DFT results

Ir<sub>3</sub>O in #147; SCAN (remark: the magnetic order is undecided); total spin moment per formula unit 0.43 μB
MgVCoPd<sub>5</sub> in #123; r²SCAN (remark: the magnetic order is undecided); magnetic moment per formula unit 0.00 μB